* MnFe₂Pt₂Pd₇ (space group No. 25): PET-OMat-S (machine-learned potential) conventional cell volume (Z = 1) 178.0 Å³
* rock-salt ZnO: PBEsol conventional cell volume (Z = 4) 77.52 Å³
* CsCuS₆ (space group No. 2): PBEsol conventional cell volume 797.4 Å³, number of atoms in the cell 32, volume per atom 24.92 Å³
* Mo₄Rh₂Ir₃ (space group No. 12): r2SCAN conventional cell volume (18 atoms) 263.2 Å³, volume per atom 14.62 Å³
* Mn₂CoAl₂B₂ (space group No. 65): r2SCAN conventional cell volume (Z = 2) 141.8 Å³
* CaMgW₂O₈ (space group No. 82): r2SCAN conventional cell volume (24 atoms) 288.1 Å³, volume per atom 12.00 Å³
* CsRbH2 (space group P4/mmm): PBE conventional cell volume 105.1 Å³, number of formula units Z 1, volume per atom 26.27 Å³
* Ce3GeTe2 (space group C2/m): r2SCAN conventional cell volume 774.5 Å³, number of atoms in the cell 24
* Mg₇Be₈InS₁₆ (space group No. 81): r2SCANh conventional cell volume (Z = 2) 1178 Å³
* TlSe-type TlS: r2SCAN conventional cell volume 428.2 Å³, number of formula units Z 8
* AgCdSn (space group I4mm): r2SCAN conventional cell volume (6 atoms) 131.5 Å³
* La₂TeO₆ (space group No. 150): r2SCAN conventional cell volume (27 atoms) 419.6 Å³, volume per atom 15.54 Å³
* WRu (space group No. 227): PBEsol conventional cell volume (32 atoms) 466.8 Å³
* SrMgCdSn₂ (space group No. 22): MS-PBEl conventional cell volume 568.4 Å³, number of formula units Z 4, volume per atom 28.42 Å³
* BaPt₂Ni (space group No. 166): r2SCAN+rVV10+SOC conventional cell volume (hexagonal axes) 271.9 Å³, number of atoms in the cell 12
* α-ZrSi (space group Pnma): optB88-vdW conventional cell volume 142.6 Å³, number of atoms in the cell 8, volume per atom 17.83 Å³
* GaAl2N3 (space group I4/mmm): PBEsol conventional cell volume (12 atoms) 104.1 Å³, volume per atom 8.675 Å³
* V₅Si₃B (space group No. 193): PBE conventional cell volume 217.6 Å³, number of atoms in the cell 18, volume per atom 12.09 Å³
* Ag₂O₃ (space group No. 43): SevenNet-0 (machine-learned potential) conventional cell volume 546.1 Å³, number of atoms in the cell 40
* Ag₃VS₂Se₂ (space group No. 35): SevenNet-0 (machine-learned potential) conventional cell volume (Z = 2) 456.3 Å³, volume per atom 28.52 Å³
* K2LiOCl (space group P4/mmm): PBEsol conventional cell volume 104.4 Å³, number of atoms in the cell 5
* InBN₂ (space group No. 187): rev-vdW-DF2 conventional cell volume 60.95 Å³, number of atoms in the cell 4
* In2Ga2AsP3 (space group P3m1): LDA conventional cell volume 183.8 Å³, number of formula units Z 1
* ZrTiAs (space group No. 139): r2SCAN+rVV10 conventional cell volume (Z = 4) 210.7 Å³
* BClBrI (space group P21/m): LDA conventional cell volume 229.7 Å³, number of formula units Z 2
* Ta₆HfRu (space group No. 47): MACE-MPA-0 (machine-learned potential) conventional cell volume (8 atoms) 143.4 Å³, volume per atom 17.92 Å³
* Ga₃N₂As (space group No. 44): PBEsol conventional cell volume (12 atoms) 173.1 Å³, volume per atom 14.42 Å³
* cubic perovskite BaCrO₃ (space group No. 221): r2SCAN conventional cell volume 59.95 Å³, number of atoms in the cell 5
* Sr₄Ca₃Au₂ (space group No. 12): PBEsol conventional cell volume 681.0 Å³, number of atoms in the cell 18
* RhNiCu₂Al₄ (space group No. 38): r2SCAN conventional cell volume (16 atoms) 203.4 Å³
* SrLaSi₄ (space group No. 119): PBEsol conventional cell volume 259.1 Å³, number of atoms in the cell 12
* 312 MAX phase Ti₃C₂Sn: PBE conventional cell volume 160.6 Å³, number of atoms in the cell 12, volume per atom 13.38 Å³